DFT results

| compound | space group | functional | result |
|---|---|---|---|
| tetragonal W₃S₂ | I4/mmm | rVV10 | conventional cell volume (Z = 2) 172.1 Å³; volume per atom 17.21 Å³ |
| monoclinic Mn₃NiSi₄ | P2₁ | r2SCAN | conventional cell volume 184.2 Å³; number of atoms in the cell 16; volume per atom 11.51 Å³ |
| triclinic BiInWSe₅ | P-1 | r²SCAN+rVV10 | conventional cell volume 1607 Å³; number of atoms in the cell 64; volume per atom 25.11 Å³ |
| pyrite-type TiO2 | Pa-3 | MACE-MPA-0 (machine-learned potential) | conventional cell volume (Z = 4) 117.7 Å³ |
| Rb2MnBr5 | P4/mmm | r²SCAN+U | conventional cell volume (8 atoms) 284.3 Å³ |
| cubic LiPdBe₄ | F-43m | r2SCAN | conventional cell volume 229.7 Å³; number of formula units Z 4; volume per atom 9.570 Å³ |
| tetragonal IrBe₄Cd₃Sn₈P₁₆ | I-4 | r2SCAN | conventional cell volume 1416 Å³; number of atoms in the cell 64 |
| InS | P-6m2 | PBE+D3(BJ) | conventional cell volume (Z = 4) 207.6 Å³ |
| Cr3Si-type V₃Ni | - | r2SCAN | conventional cell volume (Z = 2) 99.92 Å³; volume per atom 12.49 Å³ |
| orthorhombic KTiW₃Si₈N₁₆ | Amm2 | r2SCAN | conventional cell volume (Z = 2) 703.5 Å³; volume per atom 12.13 Å³ |
| monoclinic RbB₂F₇ | Pc | r²SCAN+rVV10 | conventional cell volume 279.4 Å³; number of atoms in the cell 20 |
| monoclinic Lu₄Ag₄O₉ | Pm | r2SCAN | conventional cell volume (Z = 1) 250.1 Å³; volume per atom 14.71 Å³ |